Computed values

r²SCAN+U predicts that NaGaUCl6 (P-31c) has a per-atom electron population of the occupied Ga(4s) states of 2.0, a VBM-referenced center of mass of the occupied Ga 4s partial DOS of -2.81 eV, a per-atom electron population of the occupied Ga(4p) states of 0.7, a per-atom electron population of the occupied U(6d) states of 2.1, a per-atom electron population of the occupied U(5f) states of 2.7 and a VBM-referenced center of mass of the occupied U 5f partial DOS of -0.98 eV.